Formula, Space group, Theory, Remark, Result
amorphous SiO2–HfO2 dielectric stack incorporating a layer of Nd–Ta–O with cation fractions of 75% Nd and 25% Ta, -, DFT (r2SCAN), a learned potential made the glass, threshold voltage shift ΔV_th -0.455 V; thickness added by the inserted layer 2.85 Å; formation energy E_f per cation (crystalline oxide reference) -0.311 eV
Mn3CoGe2, P-6m2, DFT (r2SCAN), -, net magnetic moment μ 0.0 μB per atom
K3PtF, Pm-3m, DFT (r2SCAN), -, hydrogenic donor ionization energy E_D 33.31 meV; hydrogenic donor radius 13.7 Å; static permittivity ε_s in the screened Coulomb potential of a point charge 16.5
CuMnAsS4, Imma, DFT (r2SCAN), without LO-TO splitting, top zone-centre optical mode 354 1/cm
triclinic C16H13ClN2S, P-1, r2SCAN+rVV10, -, incompressibility 11 GPa
C15 TaCr2, -, PET-OMAD-S (machine-learned potential), -, min. optical phonon freq. at Γ (imag. as negative) 142.8 1/cm
tetragonal Hg2GeTe4, I-4, optB88-vdW, -, min. optical phonon freq. at Γ (imag. as negative) 28.88 1/cm
CrB-type YGe, -, DFT (r2SCAN), -, V/N 23 Å³ per atom